Computed values

When Mg1 O3 Sn1 (space group P21/m) is calculated with SevenNet-0+D3(BJ) (machine-learned potential), the cell volume V (10 atoms) is 138.5 Å³.
We ran r2SCAN+rVV10 on Se1 Si1 Zr1 (space group Pnma) and found that its cell volume (12 atoms) is 225.0 Å³.